Calculations on the 193Ir Mössbauer parameters of Sc5Ir4Cu (space group P4/mmm) with r²SCAN yield an average isomer shift relative to Ir metal of 1.26 mm/s. Calculations on the 193Ir Mössbauer parameters of CoNi2Ir3 (space group C2/m) with r²SCAN yield an average isomer shift relative to Ir metal of 0.70 mm/s. With r²SCAN, we obtain for the 193Ir Mössbauer spectrum of MnIr6Al5 (space group Cmmm) an average isomer shift relative to Ir metal of -0.46 mm/s.